First-principles data

| compound | space group | functional | result |
|---|---|---|---|
| MnGeTe<sub>2</sub> | #47 | GGA-PBEsol | unit cell volume (Z = 1) 96.47 Å³; volume per atom 24.12 Å³ |
| ScTiCu | #129 | HISS | unit cell volume 105.0 Å³; number of atoms in the cell 6 |